Calculated properties

## monoclinic Pb2GeTe2Se [C2/c, monoclinic]
DFT (PBEsol) results
volume of the unit cell: 696.7 Å³
number of atoms in the cell: 24

## Y2Sc3N5 [C2/m]
DFT (PBEsol) results
volume of the unit cell: 248.8 Å³
number of atoms in the cell: 20

## tetragonal HfTaNbC3 [I4mm, tetragonal]
DFT (r2SCAN) results
volume of the unit cell: 138.8 Å³
number of atoms in the cell: 12
volume per atom: 11.56 Å³

## trigonal InGaAs2 [P3m1, trigonal]
revTPSS results
volume of the unit cell: 102.7 Å³
number of formula units Z: 1

## orthorhombic MoPAs [Cmc2_1, orthorhombic]
DFT (LDA) results
volume of the unit cell (12 atoms): 183.4 Å³
volume per atom: 15.28 Å³

## tetragonal TaCoGe [P4/nmm, tetragonal]
BEEF-vdW results
volume of the unit cell: 86.05 Å³
number of formula units Z: 2

## rhombohedral HgZnSSe [R3m, rhombohedral]
PET-MAD-S 1.6 (machine-learned potential) results
volume of the unit cell (hexagonal axes): 292.2 Å³
number of formula units Z: 3
volume per atom: 24.35 Å³

## rhombohedral KLuS2 [R-3m, rhombohedral]
CHGNet 0.3.0 (machine-learned potential) results
volume of the unit cell (hexagonal axes, Z = 3): 302.7 Å³
volume per atom: 25.22 Å³

## cubic SrTiO3 [Pm-3m]
PET-MAD-S 1.6 (machine-learned potential) results
volume of the unit cell: 59.59 Å³
number of atoms in the cell: 5

## trigonal TiNb3CN3 [P3m1, trigonal]
DFT (PBEsol) results
volume of the unit cell (Z = 1): 83.98 Å³
volume per atom: 10.50 Å³

## orthorhombic Ba8Mn8O23 [Amm2, orthorhombic]
r2SCAN+U results
volume of the unit cell: 1070 Å³
number of formula units Z: 2

## rhombohedral LaNiCuGa [R3m, rhombohedral]
r2SCAN+rVV10 results
volume of the unit cell (hexagonal axes): 223.6 Å³
number of atoms in the cell: 12

## trigonal In4Te2SeS [P3m1, trigonal]
PET-OMat-S+D3(BJ) (machine-learned potential) results
volume of the unit cell (8 atoms): 252.3 Å³

## hexagonal V2NP [P6_3/mmc, hexagonal]
DFT (PBEsol) results
volume of the unit cell: 85.27 Å³
number of atoms in the cell: 8

## tetragonal Nd2ZnVO6 [P4/mmm, tetragonal]
DFT (PBEsol) results
volume of the unit cell: 113.8 Å³
number of atoms in the cell: 10

## cubic HoIr [Pm-3m, cubic]
rVV10 results
volume of the unit cell (2 atoms): 40.70 Å³

## Ni
ADP (force field) results
volume of the unit cell: 43.61 Å³
number of atoms in the cell: 4
volume per atom: 10.90 Å³

## tetragonal BaSc2HfO6 [P4/mmm, tetragonal]
DFT (PBEsol) results
volume of the unit cell: 126.6 Å³
number of formula units Z: 1

## tetragonal AgCuZnSiSe4 [I-4, tetragonal]
rSCAN results
volume of the unit cell (16 atoms): 361.2 Å³
volume per atom: 22.57 Å³

## hexagonal La3Ni2IrZn3 [P-62m, hexagonal]
DFT (r2SCAN) results
volume of the unit cell: 182.1 Å³
number of atoms in the cell: 9

## rhombohedral PbSnSeTe [R3m, rhombohedral]
PET-OMat-S (machine-learned potential) results
volume of the unit cell (hexagonal axes, 12 atoms): 379.1 Å³

## Zr2Au6Al [C2/m]
DFT (r2SCAN) results
volume of the unit cell (Z = 2): 326.9 Å³

## tetragonal Rb2MnBr4 [I4/mmm, tetragonal]
MACE-MPA-0 (machine-learned potential) results
remark: not the ground state
volume of the unit cell (Z = 2): 507.9 Å³

## Rb4Au2O [I4/mmm]
DFT (r2SCAN) results
volume of the unit cell (14 atoms): 524.3 Å³

## cubic Na2WO4
DFT (r2SCAN) results
volume of the unit cell: 751.0 Å³
number of atoms in the cell: 56

## orthorhombic La3ZnO [Imma, orthorhombic]
r2SCAN+rVV10 results
volume of the unit cell: 497.0 Å³
number of atoms in the cell: 20

## rock salt BP
GFN1-xTB (tight binding) results
volume of the unit cell (8 atoms): 84.59 Å³

## BaIrPdO6 [P312]
MACE-MPA-0 (machine-learned potential) results
volume of the unit cell (9 atoms): 142.5 Å³
volume per atom: 15.83 Å³

## orthorhombic Ca2Ni3O5 [Immm, orthorhombic]
CHGNet 0.3.0 (machine-learned potential) results
volume of the unit cell (Z = 2): 233.5 Å³

## tetragonal Pd2RhAl [P4/mmm, tetragonal]
HISS results
volume of the unit cell (Z = 1): 56.22 Å³
volume per atom: 14.06 Å³

## orthorhombic CsNaSn2 [Pbca, orthorhombic]
DFT (r2SCAN) results
volume of the unit cell: 2561 Å³
number of formula units Z: 16

## triclinic HgV2(P2O7)2 [P-1, triclinic]
r2SCAN+U results
volume of the unit cell: 260.8 Å³
number of atoms in the cell: 21